First-principles data

According to rVV10, GeSc₂Te₄ (No. 160) has a unit cell volume (hexagonal axes, 21 atoms) of 641.3 Å³ and a volume per atom of 30.54 Å³.